DFT results

1. orthorhombic NdYbS<sub>3</sub> (space group Cmcm), at 300 K: r2SCAN median mean free path of heat-carrying phonons 19 nm, median speed of heat-carrying phonons 2.1 km s⁻¹, median lifetime of heat-carrying phonons 9.5 ps
2. trigonal CsRb<sub>2</sub>I<sub>3</sub> (space group P-3m1): rSCAN average electron effective mass 0.35 mₑ